DFT results

r²SCAN run on YRhP (P-6m2, No. 187) finished: real part of the dielectric function at 633 nm = -6.0, imaginary part of the dielectric constant at a wavelength of 633 nm = 14
r2SCAN+D3(BJ) run on Pd3Nb6S16Br2 (P1, No. 1), middle dopant pair (remark: doubtful: the reference from which the result counts may be unsound) finished: defect–defect interaction energy (negative if attractive) = -0.216 eV
BLYP run on Ti4ZnRh (P4/nmm, No. 129), under an applied pressure of 16 GPa finished: DOS within ~0.4 eV of E_F = 0.725 states/eV per atom
r2SCAN+rVV10 run on film of NaF(100) [Fm-3m] on 4H SiC(10-10) finished: work per unit area to separate the interface into two free surfaces = 0.945 J/m^2, shortest interfacial contact distance = 1.74 angstrom, interface dipole = -2.16 eV
r2SCAN+rVV10 run on Ba(O2)F3 (P-1) finished: energy above hull (E_hull) = 60 meV atom⁻¹, E_coh = 3.87 eV/atom, D_calc = 3.76 g/cm³
HSE run on dimagnesium carbide (Fm-3m, No. 225), Li interstitial finished: donor level (+/0) above E_v = 1.38 eV, donor level (+/0) below E_c = 0.02 eV
r²SCAN run on La2MnNiGe4 (Amm2, No. 38) finished: log-log slope of magnetic moment versus volume = 0.69, bulk modulus = 84.0 GPa
HSE run on ordered Rb0.5K0.5AlCl4 (R-3, No. 148) finished: calculated direct band gap = 6.93 eV, calculated band gap with SOC = 6.91 eV
r²SCAN run on Ca3Hf2ZrN6 (C2/m, No. 12) finished: average QTAIM charge of Ca = 1.43 e, average QTAIM charge of Hf = 2.37 e, average QTAIM charge of Zr = 2.32 e, average QTAIM charge of N = -1.89 e
PET-MAD-S 1.6 (machine-learned potential) run on Ta2Ge (I4/mmm) finished: formation energy = -0.15 eV/atom
r2SCAN+rVV10 run on C14H14CuN8O12 (P-1) finished: shear modulus G = 9.4 GPa, E = 25.0 GPa, Poisson's ratio ν = 0.33, D_calc = 1.98 g/cm³, bulk modulus = 20.4 GPa, universal elastic anisotropy index = 6.1
PBE0 run on ordered Hf0.5Zr0.5O2 (Pc, No. 7), pair made of a C substitutional on O and a La substitutional on Zr, ordered arrangement of the alloy atoms finished: donor level (+/0) above E_v = 3.57 eV, acceptor level (0/-) above E_v = 3.65 eV, transition level (-/3-) above E_v = 4.14 eV
r²SCAN run on HfAgAuZn (F-43m, No. 216) finished: average atomic basin volume of hafnium from Bader analysis = 13.6 Å³, average atomic basin volume of silver from Bader analysis = 18.9 Å³, average atomic basin volume of gold from Bader analysis = 23.1 Å³, average atomic basin volume of zinc from Bader analysis = 13.7 Å³
vdW-DF2 run on TlAlO2 (P6_3/mmc, No. 194) finished: lowest optical phonon frequency at Γ (imaginary shown as negative) = -36.57 cm-1
r²SCAN run on RhNiAl2 (Cmmm, No. 65) finished: average volume per atom = 12.6 Å^3/atom
r2SCAN+rVV10 run on UI3Br (Cmcm, No. 63) finished: electron effective mass m_n* (density of states) = 10 m_0, N_C (300 K) = 8.2e+20 cm^-3, splitting between the lowest CB and the next like-spin CB = 0.00 eV, effective mass of a hole (m*_h) = 4.0 m_0, hole density-of-states effective mass = 6.7 m_0, N_V (300 K) = 4.4e+20 cm^-3